Crystal & Space group & Case & Theory & Result \\
\hline
hexagonal KZnP & No. 194 & - & r²SCAN & minimum optical phonon frequency ω$_{min}$ at the Γ point (imaginary modes negative) 59.80 1/cm \\
tetragonal Ag$_2$AlBS$_4$ & No. 82 & Ni at the Al position & r²SCAN with HSE06 band edges & luminescence band width at 300 K for capture of an electron by the defect with charge 0 0.27 eV \\